Formula  Symmetry  Method  Electron density of states mass [m_e]  Effective density of conduction states at 300 K [per cm³]  Distance to the next conduction band [eV]  Hole mass [m_e]  Hole density of states mass [m_e]  Effective density of valence states at 300 K [per cm³]
BaAlSi4O3N5  Cmc21  r2SCAN  0.63  1.3e+19  0.94  7.9  11  8.6e+20